DFT results

| compound | symmetry | theory | remark | net magnetic moment [μB per formula unit] |
|---|---|---|---|---|
| MnPb2TeO6 | R3 | r2SCAN+U | - | 0.00 |
| IrSF | C2/m | r2SCAN+rVV10 | - | 0.00 |
| CoCu | Cm | r2SCAN | another spin order may be lower | 1.80 |
| Al8Pd4Fe3Li | Pm-3m | r2SCAN | - | 1.42 |
| K3V(O2)4 | I-42m | r2SCAN | - | 0.00 |
| YRh2Si | P63/mmc | r2SCAN | - | 0.00 |
| FeBaSbO6 | P312 | PBEsol | another spin order may be lower | 3.00 |
| Hg2YNa | Fm-3m | r2SCAN | - | 0.00 |
| Ta2Nb5Co6 | R-3m | r2SCAN | - | 0.00 |
| CoLaPO | P4/nmm | HSE06 | - | 0.63 |
| Au7Pd2Gd3 | P4/mmm | r2SCAN | - | 0.00 |
| MnRb3H6 | Fm-3m | r2SCAN | - | 2.0 |
| SnGeF4 | P2/c | optB86b-vdW | - | 0.00 |
| La2O2Te | I4/mmm | r2SCAN | - | 0.00 |
| MgCsI3 | P63/mmc | r2SCAN+rVV10 | - | 0.00 |
| Ba7NiTa16O48 | Cm | B3LYP | the magnetic order is undecided | 2.00 |